Computed values

r²SCAN predicts that a (101) slab of tetragonal Ru2NdGe2 [I4/mmm] (Ge termination above Ru) has an out-of-plane displacement of outer germanium atoms (positive away from the slab centre) of 0.01 Å.